First-principles data

Compound & Symmetry & Functional & Result \\
\hline
monoclinic GaV$_{3}$O$_{9}$ & C2/c & r2SCAN & unit-cell volume (52 atoms) 779.5 Å³ \\
tetragonal Rh$_{2}$NiAl$_{3}$ & P4/mmm & SevenNet-0 (machine-learned potential) & unit cell volume 78.65 Å³; number of formula units Z 1 \\
Ta3AlB8 & P6/mmm & r2SCAN & unit cell volume 108.0 Å³; number of formula units Z 1; volume per atom 9.000 Å³ \\
Cd2Hg4STe5 & P3m1 & LDA & unit cell volume 386.2 Å³; number of formula units Z 1 \\
rhombohedral In$_{4}$Al$_{3}$P$_{6}$As & R3m & PBEsol & volume of the conventional unit cell (hexagonal axes, 42 atoms) 989.4 Å³ \\
tetragonal Mo$_{3}$NbN$_{4}$ & I4/mmm & r2SCAN & unit cell volume 164.1 Å³; number of formula units Z 2; volume per atom 10.26 Å³ \\
orthorhombic Mg$_{4}$ZnO$_{5}$ & Immm & PBEsol & volume of the conventional unit cell (20 atoms) 188.3 Å³; volume per atom 9.414 Å³ \\
rhombohedral ErPdO$_{2}$ & R$\bar{3}$m & PBEsol & unit cell volume (hexagonal axes, Z = 3) 180.8 Å³; volume per atom 15.07 Å³ \\